DFT results

1. Zr3O3N2 [Cm]: r2SCAN NLO coefficient d_powder 6.06 pm/V, maximum SHG coefficient d for parallel pump and harmonic polarizations 9.31 pm/V, Miller's delta 0.070 pm/V
2. tetragonal Pt7AlSi2 [I4/mmm]: r2SCAN B0 235 GPa
3. hexagonal Mg5Pd [P-62m]: r2SCAN Fermi-level density of states 0.36 per eV per atom
4. rhombohedral ordered Ba0.5Ca0.5InCl3 [R3]: r2SCAN+rVV10 hole effective mass in the ab plane 2.9 m_0, hole effective mass along the c axis 2.0 m_0
5. orthorhombic Ba2GeSe4 [Ama2]: optB88-vdW (remark: doubtful: it includes the strain energy of another functional's geometry) formation enthalpy -1.39 eV/atom
6. Ce3ThPu2P6 [C2/m]: HSE06 computed band gap 0.00 eV
7. Ba2CeRuO6 [Fm-3m]: PBEsol polycrystalline transverse sound velocity 3.021 km s⁻¹, Debye temperature from elastic constants 411.7 K
8. Hf3Ir2AuAl3 [P-62m]: r2SCAN R(450 nm) 53 %, R(550 nm) 51 %, R(633 nm) 57 %, R(650 nm) 57 %
9. P21/m Ta2Se3(10-1) on Pnnm OsSb2(101): r2SCAN+rVV10 with HSE06 band edges (remark: this method failed a lab check: a barrier's change between two metals on one substrate) n-type SBH 0.62 eV, p-type SBH 0.27 eV
10. cubic Mn2AuS4 [Fd-3m]: r2SCAN interband ε2 at 3 eV 11, interband ε2 at 5 eV 6.7
11. tetragonal Hf3VRu4 [P4/mmm]: r2SCAN mean atomic volume 16.0 Å^3/atom
12. trigonal ordered Rb1.5K0.5NaBi [P3m1], temp. 300 K: r2SCAN+rVV10 cubic force at classical thermal amplitudes (% of harmonic) 24, four-phonon percentage of the total scattering rate of heat-carrying phonons 12, coherences' conductivity κC as a percentage of total lattice thermal conductivity 7
13. monoclinic NbNi2TeSe2 [P21/m]: r2SCAN+rVV10 Fermi-level density of states 0.49 per eV per atom
14. Ti3Rh12Sn [P4/mmm]: r2SCAN lightness in the CIE L*a*b* color space 84, CIE 1976 a* coordinate 2, yellowness (b*) -3, C* (CIELAB color) 3
15. orthorhombic YCuO3 [Pnma]: r2SCAN+U formation enthalpy -2.29 eV/atom
16. orthorhombic Tm3Os (001) surface [Pnma], top layer 2 Tm, then Tm: r2SCAN surface energy per unit area 1.40 J/m²
17. KAlTe2 [P42/m], -1.5% biaxial strain in the (001) plane: HSE06 CBM effective mass 0.69 m_0
18. zinc-blende GaAs [F-43m], interstitial Ta: DD-RSH-CAM ZPL energy for hole capture by the +1 charge state 1.02 eV, lattice reorganization energy λ (h⁺ capture, initial q = +1) 0.22 eV, average phonon energy for hole capture in charge state +1 23 meV, lower-bound Huang-Rhys factor for capture of a hole by the defect with charge +1 9.5, classical hole capture barrier (q = +1) 0.75 eV, peak emission energy Eem for hole capture at charge +1 (if radiative) 0.81 eV
19. tetragonal CoGa4Al [I4/mcm]: r2SCAN stiffness matrix element C11 165 GPa, stiffness matrix element C12 39.2 GPa, stiffness matrix element C13 79.7 GPa, stiffness matrix element C33 208 GPa, stiffness matrix element C44 28.5 GPa, stiffness matrix element C66 55.6 GPa
20. a-B39N24H37 (2.572 g/cm3): r2SCAN with HSE06's shift (remark: a learned potential made the glass; this method failed a lab check: refractive index) index of refraction at 633 nm 2.584
21. YWO4 [Cmmm]: r2SCAN+U B0 195 GPa
22. rhombohedral Fr3EuF6 [R-3m]: r2SCAN magnetic moment 0.60 μB per atom
23. monoclinic Rh4Pt3Sn [C2/m]: r2SCAN plasma frequency ωp 3.53 eV, rms band velocity at the Fermi level 2.21 ×10⁵ m/s, product of electrical resistivity ρ and carrier mean free path λ 9.90 ×10⁻¹⁶ Ω m², lowest Drude plasma frequency 3.40 eV, maximum Drude plasma frequency 3.66 eV, ρλ along the most favorable axis 9.42 ×10⁻¹⁶ Ω m²
24. CaBe2Ge2-type SrPd2Sb2: r2SCAN formation enthalpy -0.83 eV/atom
25. LiNbGa2 [P4/mmm], (311) surface: PBEsol surface energy per unit area 1.69 J/m²
26. SrPb3S4 [Pm-3m]: HSE06 computed minimum direct band gap 0.94 eV, computed band gap in the presence of spin-orbit coupling 0.43 eV, mass per unit volume 6.49 g/cc, energy above the lowest-energy combination of other phases -4 meV atom⁻¹
27. orthorhombic LaZn3Al [Cmme]: r2SCAN mean atoms-in-molecules (AIM) basin volume for La 23.0 Å³, mean atoms-in-molecules (AIM) basin volume for Zn 19.8 Å³, mean atoms-in-molecules (AIM) basin volume for Al 15.7 Å³
28. Zr3Cu4Sn4 [I-42m]: r2SCAN Re(ε) at 633 nm 4.3, optical dielectric constant (imaginary part, 633 nm) 21
29. CaZnSn [P63mc]: r2SCAN mass per unit volume 5.26 g/cc, energy above the lowest-energy combination of other phases -55 meV atom⁻¹, energy of cohesion 2.86 eV/atom, D(EF) 0.09 per eV per atom
30. hexagonal HfSn2 (10-10) surface [P6222], top layer a half layer of Hf, then 2 Sn: r2SCAN change in distance of the outermost Hf atoms from the slab midplane on relaxation -0.51 Å
31. AuInSe2 [P-421m]: r2SCAN+rVV10 B0 31 GPa
32. tetragonal Ti6CoCu [I4/mmm]: r2SCAN rigidity modulus 59.1 GPa, Young's modulus 154 GPa, lateral contraction ratio ν 0.30, mass per unit volume 5.50 g/cc, bulk modulus under hydrostatic loading 127 GPa, universal anisotropy index A^U 1.0